1. Tl2Pb(SeO4)2 [#166]: r²SCAN+rVV10 shifted to the HSE06 gap long-wavelength refractive index 2.02, electronic contribution to the dielectric constant 4.09, refractive index n (λ = 589 nm) 2.07, optical anisotropy Δn in the long-wavelength limit 0.033, Δn at 589 nm 0.037, Abbe number 28
2. ZnBe3Te4 [#215], Te(Zn) defect, in the growth that favours it most: r²SCAN with HSE06 band edges charge-state +3 formation energy (EF at the VB maximum) 2.19 eV, charge-state +2 formation energy (EF at the VB maximum) 1.63 eV, charge-state +1 formation energy (EF at the VB maximum) 2.01 eV, charge-state 0 formation energy (EF at the VB maximum) 2.79 eV, charge-state -1 formation energy (EF at the VB maximum) 4.51 eV, charge-state -2 formation energy (EF at the VB maximum) 6.30 eV
3. Zr3GeC [#63]: r2SCAN density ρ 6.79 g cm⁻³, decomposition energy ΔEd (compound minus competing phases) 0 meV per atom, cohesive energy (E_coh) 6.62 eV per atom, DOS at the Fermi level 0.49 per eV per atom
4. Fe3Rh4 [#139]: r2SCAN average Bader volume per Fe atom 10.5 Å3, average Bader volume per Rh atom 15.7 Å3
5. In0.125Ga0.875N/In0.375Al0.625N on ZnO(10−10): HSE06 + spin-orbit coupling band offset CBM(second layer) − CBM(first layer) 0.0381 eV, calculated energy gap of the first layer 2.75 eV, calculated energy gap of the second layer 2.91 eV
6. 4H-aluminum nitride [#186], H(i) defect, in the growth that favours it most: r²SCAN with HSE06 band edges charge-state +1 formation energy (EF at the VB maximum) -0.36 eV, charge-state 0 formation energy (EF at the VB maximum) 3.59 eV, charge-state -1 formation energy (EF at the VB maximum) 5.79 eV
7. BaTl2 [P63/mmc], (0001) surface, ending in Ba over Tl: r2SCAN work function Φ 1.95 eV
8. Rh2CrAl [#123]: r2SCAN zz component of the Rh electric-field-gradient tensor in its principal axis system -1.37 ×10²¹ V/m², Rh quadrupolar asymmetry parameter ηQ 0.66, zz component of the Cr electric-field-gradient tensor in its principal axis system 0.28 ×10²¹ V/m², Cr quadrupolar asymmetry parameter ηQ 0.00, absolute value of the nuclear quadrupole coupling constant of chromium 1.03 MHz, highest Cr NQR frequency 0.516 MHz